{"formula": "PtRh₂Sc₃", "sg": "P4/mmm", "xc": "PET-OMAD-S (machine-learned potential)", "C44 [GPa]": 59.07, "ν_VRH": 0.371, "speed of sound (longitudinal, polycrystalline) [km/s]": 4.623, "shear sound speed (polycrystalline) [km/s]": 2.091, "Debye temperature Θ_D from the average sound velocity [K]": 275.7}
{"formula": "ordered HgS₀.₈Te₀.₂", "sg": "I4̄", "xc": "Stillinger-Weber (force field)", "C44 [GPa]": 26.28, "ν_VRH": 0.345, "speed of sound (longitudinal, polycrystalline) [km/s]": 3.405, "shear sound speed (polycrystalline) [km/s]": 1.658, "Debye temperature Θ_D from the average sound velocity [K]": 185.7}
{"formula": "AlLuCO", "sg": "P6₃mc", "xc": "PET-MAD-S 1.6 (machine-learned potential)", "C44 [GPa]": 117.5, "ν_VRH": 0.220, "speed of sound (longitudinal, polycrystalline) [km/s]": 6.421, "shear sound speed (polycrystalline) [km/s]": 3.849, "Debye temperature Θ_D from the average sound velocity [K]": 544.4}
{"formula": "Fe₂Mn₃Ge₃", "sg": "P6₃/mcm", "xc": "MACE-MPA-0 (machine-learned potential)", "C44 [GPa]": 52.25, "ν_VRH": 0.270, "speed of sound (longitudinal, polycrystalline) [km/s]": 4.814, "shear sound speed (polycrystalline) [km/s]": 2.702, "Debye temperature Θ_D from the average sound velocity [K]": 377.1}
{"formula": "AuPdLaCa", "sg": "F4̄3m", "xc": "DFT-PBEsol", "C44 [GPa]": 23.79, "direction-averaged ω_p [eV]": 4.862, "orientation-averaged ρλ product [10⁻¹⁶ Ω m²]": 12.42, "ν_VRH": 0.350, "speed of sound (longitudinal, polycrystalline) [km/s]": 3.470, "shear sound speed (polycrystalline) [km/s]": 1.665}
{"formula": "KCdP", "sg": "P4/nmm", "xc": "PET-OMat-S+D3(BJ) (machine-learned potential)", "C44 [GPa]": 13.24, "ν_VRH": 0.273, "speed of sound (longitudinal, polycrystalline) [km/s]": 3.844, "shear sound speed (polycrystalline) [km/s]": 2.149, "Debye temperature Θ_D from the average sound velocity [K]": 243.8}
{"formula": "AgAl2AsSe2", "sg": "I-4m2", "xc": "PET-OMat-S (machine-learned potential)", "C44 [GPa]": 27.95, "ν_VRH": 0.314, "speed of sound (longitudinal, polycrystalline) [km/s]": 4.430, "shear sound speed (polycrystalline) [km/s]": 2.308, "Debye temperature Θ_D from the average sound velocity [K]": 263.7}
{"formula": "GaCuLaCa", "sg": "F4̄3m", "xc": "DFT-PBEsol", "C44 [GPa]": 33.60, "ν_VRH": 0.287, "speed of sound (longitudinal, polycrystalline) [km/s]": 3.999, "shear sound speed (polycrystalline) [km/s]": 2.184, "Debye temperature Θ_D from the average sound velocity [K]": 253.1}
{"formula": "PbGaAlBr₆", "sg": "R3", "xc": "DFT (LDA)", "C44 [GPa]": 7.99, "maximum zone-centre vibrational frequency of the computational cell [cm⁻¹]": 400.4, "ν_VRH": 0.330}
{"formula": "Sn₂CdBeAs₄", "sg": "I4̄", "xc": "PET-OMat-S+D3(BJ) (machine-learned potential)", "C44 [GPa]": 37.20, "ν_VRH": 0.297, "speed of sound (longitudinal, polycrystalline) [km/s]": 4.194, "shear sound speed (polycrystalline) [km/s]": 2.255, "Debye temperature Θ_D from the average sound velocity [K]": 256.7}
{"formula": "Pd₂Co₃Si₅", "sg": "P4/mmm", "case": "on the lattice of Co3Ni2Si5", "xc": "PET-OMat-S (machine-learned potential)", "C44 [GPa]": 74.00, "ν_VRH": 0.419, "speed of sound (longitudinal, polycrystalline) [km/s]": 6.718, "shear sound speed (polycrystalline) [km/s]": 2.502, "Debye temperature Θ_D from the average sound velocity [K]": 380.9}
{"formula": "PbRhTiLi", "sg": "F4̄3m", "xc": "DFT-r2SCAN", "C44 [GPa]": 62.17, "ν_VRH": 0.337, "speed of sound (longitudinal, polycrystalline) [km/s]": 4.476, "shear sound speed (polycrystalline) [km/s]": 2.221, "Debye temperature Θ_D from the average sound velocity [K]": 294.2}
{"formula": "Al₄GaFe₇", "sg": "P3̄m1", "xc": "PET-OMat-S (machine-learned potential)", "C44 [GPa]": 49.40, "ν_VRH": 0.288, "speed of sound (longitudinal, polycrystalline) [km/s]": 5.556, "shear sound speed (polycrystalline) [km/s]": 3.029, "Debye temperature Θ_D from the average sound velocity [K]": 435.9}
{"formula": "Sc5In4Ga", "sg": "P4/mmm", "xc": "PET-OMAD-S (machine-learned potential)", "C44 [GPa]": 57.87, "ν_VRH": 0.274, "speed of sound (longitudinal, polycrystalline) [km/s]": 4.502, "shear sound speed (polycrystalline) [km/s]": 2.512, "Debye temperature Θ_D from the average sound velocity [K]": 302.5}
{"formula": "Sc₃Sb₂Se", "sg": "P3̄m1", "xc": "PET-OMat-S (machine-learned potential)", "C44 [GPa]": 52.05, "ν_VRH": 0.278, "speed of sound (longitudinal, polycrystalline) [km/s]": 4.658, "shear sound speed (polycrystalline) [km/s]": 2.583, "Debye temperature Θ_D from the average sound velocity [K]": 297.4}
{"formula": "CuZrMg", "sg": "P4/nmm", "xc": "EAM (force field)", "remark": "doubtful: it relaxed to a cell whose proportions differ from the given one's by over 8%", "C44 [GPa]": 43.45, "ν_VRH": 0.305, "speed of sound (longitudinal, polycrystalline) [km/s]": 4.374, "shear sound speed (polycrystalline) [km/s]": 2.316, "Debye temperature Θ_D from the average sound velocity [K]": 287.7}